Calculated properties

r2SCAN+rVV10 gives patronite vanadium tetrasulfide (C2/c) (at 300 K) a median phonon group velocity (heat-carrying modes, κ<sub>max</sub> direction) of 3.6 km s⁻¹ and a median phonon lifetime (heat-carrying modes, κ<sub>max</sub> direction) of 9.8 ps.
DFT (r2SCAN) gives RbLu(SO4)2 (P2/c) (at 300 K) a median group velocity of heat-carrying phonons along the direction of lowest thermal conductivity of 1.3 km s⁻¹ and a median lifetime of phonons carrying heat along the worst-conducting direction of 5.9 ps.
r2SCAN+rVV10 predicts that WMo3Te4S4 (P-6m2) (at 300 K) has a median group velocity of heat-carrying phonons along the direction of lowest thermal conductivity of 1.5 km s⁻¹ and a median lifetime of phonons carrying heat along the worst-conducting direction of 100 ps.
DFT (r2SCAN) gives CsNbO<sub>3</sub> (cesium niobate) (P2<sub>1</sub>/c) (at 300 K) a median phonon group velocity (heat-carrying modes, κ<sub>max</sub> direction) of 1.2 km s⁻¹ and a median phonon lifetime (heat-carrying modes, κ<sub>max</sub> direction) of 1.3 ps.
r2SCAN+rVV10 gives MnSeS (R3m) (at 300 K) a median group velocity of heat-carrying phonons along the direction of lowest thermal conductivity of 1.4 km s⁻¹ and a median lifetime of phonons carrying heat along the worst-conducting direction of 39 ps.
r2SCAN+rVV10 gives AlGeTe<sub>3</sub> (P-31m) (at 600 K) a median phonon group velocity (heat-carrying modes, κ<sub>max</sub> direction) of 1.8 km s⁻¹ and a median phonon lifetime (heat-carrying modes, κ<sub>max</sub> direction) of 8.6 ps.
DFT (r2SCAN) predicts that Ta<sub>2</sub>Pt<sub>3</sub>S<sub>8</sub> (Pbam) (at 600 K) has a median group velocity of heat-carrying phonons along the direction of lowest thermal conductivity of 1.2 km s⁻¹ and a median lifetime of phonons carrying heat along the worst-conducting direction of 47 ps.
r2SCAN+rVV10 gives RbMnP (P4/nmm) (at 600 K) a median group velocity of heat-carrying phonons along the direction of lowest thermal conductivity of 0.95 km s⁻¹ and a median lifetime of phonons carrying heat along the worst-conducting direction of 14 ps.
DFT (r2SCAN) gives NdMnSbO (P4/nmm) (at 600 K) a median phonon group velocity (heat-carrying modes, κ<sub>max</sub> direction) of 1.5 km s⁻¹ and a median phonon lifetime (heat-carrying modes, κ<sub>max</sub> direction) of 4.8 ps.
r2SCAN+U predicts that BaMoSbO<sub>6</sub> (P312) (at 600 K) has a median phonon group velocity (heat-carrying modes, κ<sub>max</sub> direction) of 2.0 km s⁻¹ and a median phonon lifetime (heat-carrying modes, κ<sub>max</sub> direction) of 2.7 ps.
r2SCAN+U predicts that Fe<sub>6</sub>O<sub>7</sub>F<sub>5</sub> (C2) (at 600 K) has a median phonon group velocity (heat-carrying modes, κ<sub>max</sub> direction) of 3.0 km s⁻¹ and a median phonon lifetime (heat-carrying modes, κ<sub>max</sub> direction) of 2.2 ps.
r2SCAN+U+rVV10 predicts that VMoO<sub>5</sub> (vanadyl molybdate) (P4/n) (at 600 K) has a median group velocity of heat-carrying phonons along the direction of lowest thermal conductivity of 1.8 km s⁻¹ and a median lifetime of phonons carrying heat along the worst-conducting direction of 1.6 ps.